Simulation summary

r²SCAN run on Pr2(HPO3)3·H2O in P21/c finished: elastic constant (C44) = 30.9 GPa, elastic constant (C55) = 31.3 GPa, elastic constant (C66) = 23.8 GPa, elastic constant (C15) = 5.9 GPa, elastic constant (C25) = -6.1 GPa, elastic constant (C35) = -0.8 GPa
r²SCAN run on K3BaCu7S6 (potassium barium copper sulfide) in C2/m finished: elastic constant (C11) = 74.6 GPa, elastic constant (C12) = 32.1 GPa, elastic constant (C13) = 22.6 GPa, elastic constant (C22) = 72.9 GPa, elastic constant (C23) = 20.9 GPa, elastic constant (C33) = 68.8 GPa